Within r²SCAN+rVV10, AgTe<sub>3</sub> (Im-3m) is found to have an average QTAIM atomic volume of Ag of 21.4 Å^3 and an average QTAIM atomic volume of Te of 30.2 Å^3. Zr<sub>5</sub>Sn<sub>3</sub>Te (P6<sub>3</sub>/mcm) was studied in DFT (r2SCAN), where its average QTAIM atomic volume of Zr equals 17.3 Å^3, its average QTAIM atomic volume of Sn equals 30.1 Å^3 and its average QTAIM atomic volume of Te equals 26.1 Å^3. Within DFT (r2SCAN), Li<sub>4</sub>CrPo<sub>3</sub>O<sub>12</sub> (P2) is found to have an average QTAIM atomic volume of Li of 3.3 Å^3, an average QTAIM atomic volume of Cr of 6.8 Å^3, an average QTAIM atomic volume of Po of 13.5 Å^3 and an average QTAIM atomic volume of O of 14.7 Å^3. Within r²SCAN+rVV10, C17H18N2O2 (P-1) is found to have an average QTAIM atomic volume of C of 9.6 Å^3, an average QTAIM atomic volume of H of 6.6 Å^3, an average QTAIM atomic volume of O of 17.4 Å^3 and an average QTAIM atomic volume of N of 10.7 Å^3.